DFT results

- CuScS2 in P3m1: r2SCAN+rVV10 net moment 0.00 μB per formula unit
- Mn2SSe in C2/m: LDA net moment 0.00 μB per formula unit
- LiY2AlB8 in Amm2: PBEsol net moment 0.00 μB per formula unit
- SrSnO2 in Pbca: r²SCAN net moment 0.00 μB per formula unit